Computed values

1. RaCrN3 (P21/m): r2SCAN+SOC MAE per unit volume 0.12 MJ/m³, magnetocrystalline energy 0.058 meV per magnetic atom, net spin magnetization 0.15 T